Task: estimate the r2SCAN+U result for orthorhombic PdCu$_{2}$O$_{4}$ (Imma).
Answer: density 6.59 g cm⁻³ and energy above the convex hull of competing phases 40 meV/atom

Task: estimate the r2SCAN+rVV10 result for Ag2MgSnTe4 (I-42m).
Answer: density 5.46 g cm⁻³, energy above the convex hull of competing phases 42 meV/atom and atomization energy per atom 3.04 eV/atom

Task: estimate the r2SCAN+rVV10 result for ZnSn2Sb2 (C2).
Answer: density 5.71 g cm⁻³, energy above the convex hull of competing phases 3 meV/atom, atomization energy per atom 2.90 eV/atom and density of states at the Fermi level 0.00 per eV per atom

Q: What does r2SCAN+rVV10 give for 1T-VSe2 (P-3m1)?
A: The density is 5.61 g cm⁻³, the energy above the convex hull of competing phases is 12 meV/atom, the atomization energy per atom is 4.28 eV/atom and the density of states at the Fermi level is 0.46 per eV per atom.

Task: estimate the r2SCAN result for tetragonal AlInCu$_{2}$S$_{4}$ (I-4).
Answer: density 4.18 g cm⁻³, energy above the convex hull of competing phases 5 meV/atom and atomization energy per atom 3.99 eV/atom

Task: estimate the r2SCAN+rVV10 result for a-Ta$_{0.78}$Ti$_{0.22}$O$_{2.39}$ (remark: a learned potential made the glass).
Answer: density 6.853 g cm⁻³, E-modulus 100.070 GPa, ⟨CN_cation⟩ 5.610, average distance between bonded atoms 1.952 Å and E$_{form}$ -3.076 eV/atom